Simulation summary

monoclinic AuTeI (P2_1/c, #14) | HSE06+D3 | cell volume V (12 atoms) 363.8 Å³
monoclinic CdSbO2F (P2_1/m, #11) | r2SCAN+rVV10 | cell volume V 152.5 Å³ | number of formula units Z 2 | volume per atom 15.25 Å³
hexagonal NaBeP (P-6m2, #187) | r2SCAN | cell volume V 51.82 Å³ | number of formula units Z 1
monoclinic K3Nb2S11 (C2/c, #15) | r2SCAN+rVV10 | cell volume V (128 atoms) 3311 Å³
tetragonal Cs2Sn2Cl3I3 (P-4m2, #115) | PBEsol | cell volume V 407.6 Å³ | number of formula units Z 1
tetragonal Nb2Co2GaBi (I-42d, #122) | r2SCAN | cell volume V 406.5 Å³ | number of formula units Z 4 | volume per atom 16.94 Å³
trigonal TaNbN (P3m1, #156) | r2SCAN | cell volume V (Z = 1) 40.50 Å³
CaMg4Pt2 (P42/mnm) | r2SCAN | cell volume V (Z = 2) 287.7 Å³
PbAl7 (P4/mmm) | PBEsol | cell volume V 146.9 Å³ | number of formula units Z 1 | volume per atom 18.36 Å³
orthorhombic Ti6CrMnIr4 (Amm2, #38) | r2SCAN | cell volume V 343.2 Å³ | number of atoms in the cell 24
hcp titanium | PBEsol | cell volume V (2 atoms) 33.49 Å³ | volume per atom 16.74 Å³
CuScO2 (P-6m2) | PBE | cell volume V (Z = 1) 50.20 Å³
cubic LiMgPtSn (F-43m, #216) | LDA | cell volume V 256.3 Å³ | number of atoms in the cell 16
CsCl-type cobalt monoaluminide | r2SCAN | cell volume V 22.50 Å³ | number of atoms in the cell 2 | volume per atom 11.25 Å³
monoclinic Mg2AgZn6 (C2/m, #12) | r2SCAN | cell volume V 292.0 Å³ | number of formula units Z 2 | volume per atom 16.22 Å³
hexagonal niobium(IV) carbide (P6_3/mmc, #194) | PET-OMAD-S (machine-learned potential) | cell volume V 89.99 Å³ | number of atoms in the cell 8 | volume per atom 11.25 Å³